Simulation summary

At the DD-RSH-CAM with spin-orbit coupling level, Ba$_2$LaBiO$_6$ in Fm-3m shows a calculated bandgap difference (lowest direct − fundamental, DD-RSH-CAM) of 0.55 eV.

At the DD-RSH-CAM with spin-orbit coupling level, InCl in R3 shows a calculated bandgap difference (lowest direct − fundamental, DD-RSH-CAM) of 0.05 eV.

At the DD-RSH-CAM with spin-orbit coupling level, Li$_3$AgCl$_4$ in Cm shows a calculated bandgap difference (lowest direct − fundamental, DD-RSH-CAM) of 0.00 eV.

According to DD-RSH-CAM with spin-orbit coupling, Be$_4$In$_3$Al$_5$S$_{16}$ in R-3m has a calculated bandgap difference (lowest direct − fundamental, DD-RSH-CAM) of 0.04 eV.

According to DD-RSH-CAM with spin-orbit coupling, CaZn$_2$P$_2$ in P-3m1 has a calculated bandgap difference (lowest direct − fundamental, DD-RSH-CAM) of 0.52 eV.

According to DD-RSH-CAM with spin-orbit coupling, InAlSnCl$_6$ in Pna2$_1$ has a calculated bandgap difference (lowest direct − fundamental, DD-RSH-CAM) of 0.01 eV.

At the DD-RSH-CAM with spin-orbit coupling level, Sb2SeS2 in Pnma shows a calculated bandgap difference (lowest direct − fundamental, DD-RSH-CAM) of 0.09 eV.

According to DD-RSH-CAM with spin-orbit coupling, LiCaSb in F-43m has a calculated bandgap difference (lowest direct − fundamental, DD-RSH-CAM) of 0.60 eV.

According to DD-RSH-CAM, orthorhombic V$_2$O$_5$ in Pmmn has a calculated bandgap difference (lowest direct − fundamental, DD-RSH-CAM) of 0.32 eV.

According to DD-RSH-CAM with spin-orbit coupling, Ba$_2$GaNbO$_6$ in Fm-3m has a calculated bandgap difference (lowest direct − fundamental, DD-RSH-CAM) of 0.00 eV.

According to DD-RSH-CAM with spin-orbit coupling, Cs$_2$LiBiCl$_6$ in Fm-3m has a calculated bandgap difference (lowest direct − fundamental, DD-RSH-CAM) of 0.54 eV.

At the DD-RSH-CAM with spin-orbit coupling level, RbCdAs in P6$_3$/mmc shows a calculated bandgap difference (lowest direct − fundamental, DD-RSH-CAM) of 0.00 eV.

At the DD-RSH-CAM with spin-orbit coupling level, Rb2LiYP2 in P-4m2 shows a calculated bandgap difference (lowest direct − fundamental, DD-RSH-CAM) of 0.27 eV.

At the DD-RSH-CAM with spin-orbit coupling level, BiAu$_3$I$_6$ in P312 shows a calculated bandgap difference (lowest direct − fundamental, DD-RSH-CAM) of 0.03 eV.

At the DD-RSH-CAM with spin-orbit coupling level, Ruddlesden–Popper Cs$_2$PbI$_2$Cl$_2$ shows a calculated bandgap difference (lowest direct − fundamental, DD-RSH-CAM) of 0.00 eV.

At the DD-RSH-CAM with spin-orbit coupling level, Cs$_3$BO$_3$ in P6$_3$/m shows a calculated bandgap difference (lowest direct − fundamental, DD-RSH-CAM) of 0.00 eV.

At the DD-RSH-CAM with spin-orbit coupling level, FrCs$_3$Cl$_4$ in Im-3m shows a calculated bandgap difference (lowest direct − fundamental, DD-RSH-CAM) of 0.00 eV.

According to DD-RSH-CAM with spin-orbit coupling, CsK$_2$Cd$_3$P$_3$ in P-62m has a calculated bandgap difference (lowest direct − fundamental, DD-RSH-CAM) of 0.10 eV.

At the DD-RSH-CAM with spin-orbit coupling level, Sn2P2Se6 in R-3 shows a calculated bandgap difference (lowest direct − fundamental, DD-RSH-CAM) of 0.30 eV.

At the DD-RSH-CAM with spin-orbit coupling level, Tl$_3$BiF$_6$ in R3 shows a calculated bandgap difference (lowest direct − fundamental, DD-RSH-CAM) of 0.27 eV.

At the DD-RSH-CAM with spin-orbit coupling level, LaAgCdAs$_2$ in P3m1 shows a calculated bandgap difference (lowest direct − fundamental, DD-RSH-CAM) of 0.12 eV.

At the DD-RSH-CAM with spin-orbit coupling level, demicheleite-(Br) (BiSBr) shows a calculated bandgap difference (lowest direct − fundamental, DD-RSH-CAM) of 0.07 eV.

At the DD-RSH-CAM with spin-orbit coupling level, CsSeCN in P4/nmm shows a calculated bandgap difference (lowest direct − fundamental, DD-RSH-CAM) of 0.10 eV.

According to DD-RSH-CAM with spin-orbit coupling, BaGa$_2$Se$_4$ in Cccm has a calculated bandgap difference (lowest direct − fundamental, DD-RSH-CAM) of 0.24 eV.